Calculated properties

With r2SCAN+SOC, we obtain for ordered Sr0.5Ca0.5Ag in Fm-3m, #225 a cell volume of 438.9 Å³ and a number of atoms in the cell of 16. Calculations on Ti6AuIn in Fm-3m, #225 with r2SCAN yield a cell volume of 569.9 Å³ and a number of formula units Z of 4. With r2SCAN, we obtain for ScZr4N in C2/c, #15 a cell volume (24 atoms) of 488.2 Å³. Calculations on HfWTiC3 in P3m1 with PET-OMAD-S (machine-learned potential) yield a cell volume of 64.24 Å³, a number of atoms in the cell of 6 and a volume per atom of 10.71 Å³. Calculations on Sn2Ge5Se5Te2 in Imm2, #44 with r2SCAN yield a cell volume of 732.6 Å³ and a number of formula units Z of 2. Calculations on Ba3CdNb2O9 (barium cadmium niobate) in P-3c1, #165 with r2SCAN yield a cell volume (30 atoms) of 437.1 Å³ and a volume per atom of 14.57 Å³. Calculations on ZnSeO4·H2O in C2/c, #15 with r2SCAN+rVV10 yield a cell volume of 376.6 Å³, a number of formula units Z of 4 and a volume per atom of 10.46 Å³. Calculations on Sc4Y2AlGaN8 in Fmmm with PBEsol yield a cell volume (64 atoms) of 733.7 Å³. Calculations on Ba3MgCd3Au4 in Cm with r2SCAN yield a cell volume (Z = 2) of 598.5 Å³. Calculations on Al2GaN2As in I4mm, #107 with PET-OMAD-S (machine-learned potential) yield a cell volume (12 atoms) of 149.3 Å³. Calculations on MnRhO3 in R3, #146 with r2SCAN+U yield a cell volume (hexagonal axes, Z = 6) of 313.2 Å³. With PBE+U, we obtain for Ba2MnFeO5 in Aem2, #39 a cell volume (Z = 4) of 528.5 Å³. Calculations on defect chalcopyrite ZnGa2Se4 in I-4 with PBE yield a cell volume (Z = 2) of 350.0 Å³. Calculations on TmSc2O4I in P4/mmm with HSE06 yield a cell volume (Z = 1) of 128.2 Å³. With MS-PBEl, we obtain for HfPdHg2 in P4/mmm, #123 a cell volume of 76.81 Å³, a number of formula units Z of 1 and a volume per atom of 19.20 Å³. With r2SCAN+rVV10, we obtain for Co3S4 in C2/m a cell volume of 200.6 Å³ and a number of atoms in the cell of 14. With HSE06, we obtain for B2OS2 in P-3m1, #164 a cell volume (5 atoms) of 72.20 Å³. With WC, we obtain for Sc2CoGa in P4/mmm, #123 a cell volume of 65.62 Å³ and a number of formula units Z of 1. With PBEsol, we obtain for 2H-copper scandium oxide in P63/mmc, #194 a cell volume of 100.9 Å³, a number of formula units Z of 2 and a volume per atom of 12.61 Å³. With TM, we obtain for MgAlIn2 in F222, #22 a cell volume of 339.7 Å³ and a number of atoms in the cell of 16. With PET-OMat-S (machine-learned potential), we obtain for NiSi2 (nickel disilicide) in Fm-3m, #225 a cell volume (12 atoms) of 160.0 Å³. With PET-OMAD-S (machine-learned potential), we obtain for Y3NO3 in R-3m, #166 a cell volume (hexagonal axes, 42 atoms) of 645.3 Å³. Calculations on In2Ga2SbAs3 in P4mm, #99 with HISS yield a cell volume of 178.7 Å³ and a number of formula units Z of 1. Calculations on HgCd4S5 in I-4, #82 with r2SCAN+rVV10 yield a cell volume of 502.8 Å³ and a number of formula units Z of 2.